DFT results

| Formula | Space group | Functional | Remark | Result |
|---|---|---|---|---|
| tetragonal ZnBiO2Cl | P4mm | r²SCAN+rVV10 | - | total magnetic moment 0.00 μB/formula unit |
| orthorhombic Ga2Ge | Cmcm | r²SCAN | - | net moment per formula unit 0.00 μB |
| monoclinic FeCdF4 | P21/c | r²SCAN+U | - | total magnetization per formula unit 0.00 μ_B |
| tetragonal TaTi2H2 | I4/mmm | r²SCAN | - | magnetic moment per formula unit 0.00 μB |
| monoclinic ScLa3Ge3 | C2 | r²SCAN | - | total spin moment 0.00 μB per formula unit |
| monoclinic Na5CoO5C | P2 | r²SCAN+U | - | total magnetization per formula unit 0.00 μ_B |
| triclinic C16H20Mo6N6O22Zn | P-1 | r²SCAN+rVV10 | - | total magnetic moment per formula unit 0.00 μB |
| Nd3NiTe | P21/m | r²SCAN | 4f moments left out | net moment per formula unit 0.00 μB |
| orthorhombic FeSrCsF6 | Imma | r²SCAN+U | - | total magnetization per formula unit 0.00 μ_B |
| trigonal Ta2CTe2 | P-3m1 | GGA-PBE | - | magnetic moment 0.00 μB per formula unit |
| eta-Ni2Ti4O | - | HSEsol | - | magnetic moment per formula unit 3.24 μB |
| trigonal Ag3BrCl2 | P-3m1 | r²SCAN | - | magnetic moment per formula unit 0.00 μB |
| tetragonal CoYC | P42/mmc | r²SCAN | - | total spin moment per formula unit 0.00 μB |
| LiHfRh2 | Fm-3m | r²SCAN | - | net magnetic moment 0.00 μB/formula unit |
| trigonal Pd2MnF6 | P312 | r²SCAN+U | - | magnetic moment 0.00 μB per formula unit |
| trigonal PuScCsBr6 | P312 | r²SCAN+U | - | net moment 6.00 μB/formula unit |
| Ga2O3 | Cmc21 | HSE | - | magnetic moment 0.00 μB/formula unit |
| monoclinic Pt7Mn3 | C2/m | N12 | other calculations of this phase find no net moment | magnetic moment 12.64 μB per formula unit |
| rutile CrO2 | - | r²SCAN+U | - | magnetic moment per formula unit 2.00 μB |
| tetragonal Bi2SmO4Cl | P4/mmm | HSE | other calculations of this phase find no net moment | magnetic moment per formula unit 5.00 μB |
| LaCeCuO4 | Cmcm | GGA-PBEsol | - | total magnetic moment per formula unit 0.47 μB |
| Y3Zr4O12F | R3 | HSE | - | magnetic moment per formula unit 0.00 μB |
| hexagonal MoV2S6 | P-6m2 | rev-vdW-DF2 | another spin order may be lower | total magnetic moment 1.44 μB per formula unit |
| orthorhombic GaSmSb2 | C2221 | r²SCAN | 4f moments left out | magnetic moment 0.00 μB per formula unit |
| cubic Re2MoTi | Fm-3m | r²SCAN+rVV10 | - | magnetic moment 0.00 μB per formula unit |
| rhombohedral GaAlV2O6 | R3 | GGA-PBEsol | - | net moment per formula unit 4.0 μB |
| tetragonal TaGaO4 | I41md | r²SCAN | - | magnetic moment 0.00 μB per formula unit |
| hexagonal ZrScTe2 | P-6m2 | GGA-PBEsol | the magnetic order is undecided | net moment 0.43 μB/formula unit |
| tetragonal AlMg2AsN4 | I-4 | r²SCAN+rVV10 | - | total magnetic moment per formula unit 0.00 μB |
| Ba2BiInO6 | Fm-3m | r²SCANh | - | total magnetic moment 0.00 μB per formula unit |
| tetragonal AlIn4Sc5 | P4/mmm | r²SCAN | - | total magnetic moment 0.00 μB per formula unit |
| Hg2NiNb2O8 | C2/c | PBE+U | another spin order may be lower | total spin moment 2.00 μB per formula unit |